DFT results

Compound  Symmetry  Theory  Result
AlAg6Mg  P-6m2  r2SCAN meta-GGA  energy above hull 21 meV/atom; cohesive energy 2.89 eV/atom; states at Fermi level 0.30 per eV per atom; unenhanced Sommerfeld coefficient 5.68 mJ/(mol K²); density 8.54 g/cm³
MoNb2Hf  P4/mmm  r2SCAN meta-GGA  energy above hull 58 meV/atom; cohesive energy 6.23 eV/atom; states at Fermi level 1.19 per eV per atom; unenhanced Sommerfeld coefficient 11.20 mJ/(mol K²); density 10.42 g/cm³; formation energy with spin-orbit coupling -0.020 eV/atom
RhCu2K3F9  C2/m  r2SCAN+U  energy above hull 50 meV/atom; states at Fermi level 0.06 per eV per atom; unenhanced Sommerfeld coefficient 2.2 mJ/(mol K²); density 4.20 g/cm³
Ga5ZnMg4  P4/mmm  r2SCAN meta-GGA  energy above hull 99 meV/atom; cohesive energy 2.31 eV/atom; states at Fermi level 0.33 per eV per atom; unenhanced Sommerfeld coefficient 7.7 mJ/(mol K²); density 4.65 g/cm³
La2GeTe  R-3m  r2SCAN+rVV10  energy above hull 0.0 meV/atom; cohesive energy 5.25 eV/atom; states at Fermi level 0.09 per eV per atom; unenhanced Sommerfeld coefficient 0.80 mJ/(mol K²); density 6.10 g/cm³; formation energy with spin-orbit coupling -1.493 eV/atom
Ga3NiY3Ge2  P-62m  r2SCAN meta-GGA  energy above hull 26 meV/atom; cohesive energy 4.48 eV/atom; states at Fermi level 0.44 per eV per atom; unenhanced Sommerfeld coefficient 9.36 mJ/(mol K²); density 6.53 g/cm³
NpTlK2Se4  P2/m  r2SCAN+rVV10  energy above hull 58 meV/atom; cohesive energy 3.76 eV/atom; states at Fermi level 0.23 per eV per atom; unenhanced Sommerfeld coefficient 4.24 mJ/(mol K²); density 5.84 g/cm³; formation energy with spin-orbit coupling -1.243 eV/atom
K2YPaS4  P2/m  r2SCAN+rVV10  energy above hull 51 meV/atom; cohesive energy 5.12 eV/atom; states at Fermi level 0.27 per eV per atom; unenhanced Sommerfeld coefficient 5.04 mJ/(mol K²); density 4.24 g/cm³; formation energy with spin-orbit coupling -1.949 eV/atom
SnMoNb2  P42/mmc  r2SCAN meta-GGA  energy above hull 0.0 meV/atom; cohesive energy 5.63 eV/atom; states at Fermi level 0.46 per eV per atom; unenhanced Sommerfeld coefficient 4.36 mJ/(mol K²); density 9.32 g/cm³; formation energy with spin-orbit coupling -0.187 eV/atom
Ga3V4Nb2C3  C2/c  r2SCAN meta-GGA  energy above hull 3 meV/atom; cohesive energy 5.83 eV/atom; states at Fermi level 0.55 per eV per atom; unenhanced Sommerfeld coefficient 15.6 mJ/(mol K²); density 6.99 g/cm³
Co2V4Si5  Ibam  r2SCAN meta-GGA  energy above hull 66 meV/atom; cohesive energy 5.17 eV/atom; states at Fermi level 0.44 per eV per atom; unenhanced Sommerfeld coefficient 11.4 mJ/(mol K²); density 5.76 g/cm³
Pd4NiFe  C2/m  r2SCAN meta-GGA  energy above hull 60 meV/atom; cohesive energy 4.36 eV/atom; states at Fermi level 0.77 per eV per atom; unenhanced Sommerfeld coefficient 10.86 mJ/(mol K²); density 10.71 g/cm³